Computed values

| Formula | Symmetry | Functional | Imaginary part of the dielectric constant due to interband transitions at 3 eV | Imaginary part of the dielectric constant due to interband transitions at 5 eV |
|---|---|---|---|---|
| SnPt3La2Si4 | P-4m2 | r2SCAN | 15 | 8.8 |